Computed values

At the r²SCAN level, W6O15N (Cm, monoclinic) shows a width of the clear window above the lowest plasmon of 1.03 eV, a width of the hyperbolic range of photon energy of 0.38 eV, a chroma C* of 30, a lightness L* of 53, a redness a* of 15 and a yellowness b* of 25.